Computed values

Within HSE06, Au4I8InK2Tl (P222) is found to have a unit cell volume of 664.6 Å³, a number of atoms in the cell of 16 and a volume per atom of 41.53 Å³.
Within LDA, PbS4Sn2Zn (P2/m) is found to have a unit cell volume (8 atoms) of 175.0 Å³.
Within PBEsol, L12 AgPt3 is found to have a unit cell volume (Z = 1) of 61.17 Å³ and a volume per atom of 15.29 Å³.
Within PET-MAD-S 1.6 (machine-learned potential), As2Ga3P (P3m1) is found to have a unit cell volume of 131.6 Å³ and a number of atoms in the cell of 6.
S2Sn (Pa-3) was studied in PBE, where its unit cell volume (12 atoms) equals 261.1 Å³.
Within PBE, Sn2STe (R-3m) is found to have a unit cell volume (hexagonal axes) of 348.9 Å³ and a number of formula units Z of 3.
Within r2SCAN+rVV10, Ba2Ga2GeP2N8 (Pmn21) is found to have a unit cell volume of 404.1 Å³ and a number of formula units Z of 2.
CoNiGe (P63/mmc) was studied in r²SCAN, where its unit cell volume equals 69.06 Å³ and its number of atoms in the cell equals 6.
Al2IrTa2W3 (P4mm) was studied in PBEsol, where its unit cell volume (Z = 1) equals 125.5 Å³.
Within r²SCAN, Mo3N6Zr (Pmn2_1) is found to have a unit cell volume (Z = 2) of 215.8 Å³.
Within r²SCAN, Mn2Pd3S6 (Pmma) is found to have a unit cell volume (Z = 2) of 468.6 Å³.
Within MACE-MPA-0 (machine-learned potential), GeHfO7Y2 (Cm) is found to have a unit cell volume of 341.9 Å³, a number of formula units Z of 2 and a volume per atom of 15.54 Å³.
Eu3O5Si (I4/mcm) was studied in PBE, where its unit cell volume (36 atoms) equals 510.8 Å³.
Within r²SCAN, Hg2TiTeS (P-3m1) is found to have a unit cell volume (Z = 4) of 524.4 Å³.
Within HSE06, BaGaOSr2 (P4/mmm) is found to have a unit cell volume of 143.7 Å³ and a number of atoms in the cell of 5.
Within PET-OMat-S (machine-learned potential), O4TaV (Cmmm) is found to have a unit cell volume of 138.5 Å³ and a number of formula units Z of 2.
Within r²SCAN, Ge3La2Zn6 (P-62m) is found to have a unit cell volume (Z = 1) of 210.0 Å³ and a volume per atom of 19.09 Å³.
Pd2Pt5W (Fmmm) was studied in MACE-MPA-0 (machine-learned potential), where its unit cell volume equals 496.0 Å³ and its number of atoms in the cell equals 32.
B2Dy3Ir7 (R-3m) was studied in r²SCAN, where its unit cell volume (hexagonal axes, Z = 3) equals 562.0 Å³ and its volume per atom equals 15.61 Å³.
TaV2N (C2/m) was studied in vdW-DF3-opt1, where its unit cell volume equals 97.50 Å³ and its number of atoms in the cell equals 8.
Ag3AsO4 (R3c) was studied in MACE-MPA-0 (machine-learned potential), where its unit cell volume (hexagonal axes) equals 741.5 Å³, its number of formula units Z equals 6 and its volume per atom equals 15.45 Å³.
MnNaO8S2 (C2/m) was studied in r2SCAN+U, where its unit cell volume equals 292.1 Å³ and its number of atoms in the cell equals 24.
Within r2SCAN+rVV10, CoMnS2 (P3m1) is found to have a unit cell volume of 77.32 Å³ and a number of atoms in the cell of 4.
Zr5Ti7O24 (Pc) was studied in r²SCAN, where its unit cell volume equals 772.6 Å³ and its number of atoms in the cell equals 72.
Within HSE06, As3Be4Cs (P4/mmm) is found to have a unit cell volume of 149.7 Å³ and a number of formula units Z of 1.
Within LDA, GeSi2 (P3m1) is found to have a unit cell volume (12 atoms) of 246.1 Å³.
Within PBE, LiNbOS (Pmm2) is found to have a unit cell volume (4 atoms) of 61.54 Å³.
Within r²SCAN, S2Sc2Se (C2/m) is found to have a unit cell volume of 445.4 Å³ and a number of atoms in the cell of 20.
IrSn2 (Fm-3m) was studied in r²SCAN, where its unit cell volume equals 258.2 Å³ and its number of formula units Z equals 4.
Within r2SCAN+SOC, Ba2SiS4 (P21/m) is found to have a unit cell volume (14 atoms) of 382.7 Å³.
Within r2SCAN+rVV10, Ca3MoO6 (P2_1/c) is found to have a unit cell volume (Z = 2) of 252.6 Å³ and a volume per atom of 12.63 Å³.
Within PET-OMat-S (machine-learned potential), Hf3Mn2Si4 (C2/m) is found to have a unit cell volume of 276.0 Å³ and a number of formula units Z of 2.